Calculated properties

Within r²SCAN, Zr5Co2Bi (I4/mcm) is found to have a D_calc of 7.90 g/cm^3.
Within r²SCAN, TaAs (I41md) (at 600 K) is found to have a 50% thermal conductivity accumulation frequency of 72 cm^-1 and a 90% thermal conductivity accumulation frequency of 133 cm^-1.
Within r²SCAN, La3Mg2Pt3In (Amm2, No. 38) is found to have a bulk modulus B_0 of 81 GPa.
silicon tantalum oxynitride glass (Si0.77Ta0.23O1.124N0.66) was studied in HSE (remark: a learned potential made the glass), where its computed E_g including tail states equals 3.081 eV.
Li2HfZrPt2Ga2 (P-4m2, No. 115) was studied in r²SCAN shifted to the HSE06 gap, where its computed absorption onset relative to the band gap equals 0.63 eV, its optical absorption edge at 10 μm⁻¹ (direct transitions only) equals 2.50 eV, its direct absorption coefficient at 589 nm equals 0.081 per μm and its ideal PCE at 0.5 μm absorber thickness (direct transitions only) equals 11.0 %.
Within r²SCAN, Ca2ThH8 (Immm, No. 71) is found to have an avg. Bader vol. (Ca) of 12.8 Å³, an avg. Bader vol. (Th) of 19.6 Å³ and an avg. Bader vol. (H) of 8.9 Å³.
Within r²SCAN+rVV10, MnGaAlSe4 (I-4) is found to have a hole effective mass in the ab plane of 2.4 m0 and a hole effective mass along the c axis of 1.9 m0.
In2TiO5 (Pnma, No. 62) was studied in r²SCAN, where its elastic compliance S11 at 0 K equals 5.42 1/TPa, its elastic compliance S22 at 0 K equals 4.44 1/TPa, its elastic compliance S33 at 0 K equals 5.21 1/TPa, its elastic compliance S12 at 0 K equals -1.67 1/TPa, its elastic compliance S13 at 0 K equals -1.27 1/TPa and its elastic compliance S23 at 0 K equals -1.75 1/TPa.
Within DFT-LDA, In2PbGeTe2 (Cm, No. 8) (biaxially strained by +2% in the (001) plane) is found to have an energy relative to the unstrained structure of 5.705 meV atom⁻¹ and a mean in-plane stress σ_∥ (positive = tensile) of 1.305 GPa.
VMn3Ir12 (P4/mmm) was studied in r²SCAN, where its density of states at the Fermi energy equals 0.83 per eV per atom.
Within r²SCAN+rVV10, Co3PtTe8 (C2/m) is found to have an average volume per atom of 23.2 Å³/atom.
Pd4Sb (I4/m) was studied in r²SCAN, where its plasma energy equals 5.80 eV, its Fermi velocity v_F (rms) equals 6.68 ×10⁵ m/s, its ρ·λ equals 10.2 ×10⁻¹⁶ Ω m², its plasma frequency along the direction where it is lowest equals 5.64 eV, its max. plasma freq. equals 5.88 eV and its product of bulk resistivity and mean free path (ρ_0λ) along the optimal axis equals 9.69 ×10⁻¹⁶ Ω m².